- Li₂MnZr₆Cl₁₅ (space group I4/mmm): r2SCAN quadrupole coupling size (Mn) 0.997 MHz, highest NQR line (Mn) 0.299 MHz